ScSb(100)/Sr₂Ge(001) by r2SCAN+rVV10 (remark: this method failed a lab check: work of separation) => W_sep 0.880 J/m^2
Au₈SbZn₂ (C2/m, monoclinic) by DFT (r2SCAN) => cell volume per atom 18 Å^3/atom